Simulation summary

Calculations on the (100) surface of WMo2Al8 [C2/m] (4.5 Å film) with PBEsol+DMFT yield an electronic heat capacity coefficient γ of 11.23 mJ/(mol K²).
With PBEsol+DMFT, we obtain for D022 VAl$_{3}$ [I4/mmm] ([100] axis strained uniaxially by -1.6%) an electronic heat capacity coefficient γ of 2.712 mJ/(mol K²).
With PBEsol+DMFT, we obtain for MgTiAu$_{2}$ [P6$_{3}$/mmc] (same cell size and shape as MgScAu$_{2}$) an electronic heat capacity coefficient γ of 11.272 mJ/(mol K²).
Calculations on L12 TiPd$_{3}$ ((111) in-plane biaxial strain of -3%) with PBEsol+DMFT yield an electronic heat capacity coefficient γ of 3.664 mJ/(mol K²).
Calculations on Hf2Zr2NbS10 [P3m1] (-0.5% biaxial strain in the (0001) plane) with PBEsol+DMFT yield an electronic heat capacity coefficient γ of 8.03 mJ/(mol K²).
Calculations on Ti$_{2}$CrMo$_{3}$ [R$\bar{3}$m] with PBEsol+DMFT yield an electronic heat capacity coefficient γ of 9.240 mJ/(mol K²).
Calculations on Pd8SbTe2 [C2/m] with PBEsol+DMFT yield an electronic heat capacity coefficient γ of 10.29 mJ/(mol K²).
With PBEsol+DMFT, we obtain for the (010) face of PtNi$_{2}$Cu$_{3}$ [Cm] (film 5.2 angstroms in thickness) an electronic heat capacity coefficient γ of 57.462 mJ/(mol K²).